Calculated properties

[DFT (r2SCAN)] Au3Ag2F6 (R-3c, #167): resistivity times mean free path along worst axis = 39.2 ×10⁻¹⁶ Ω m²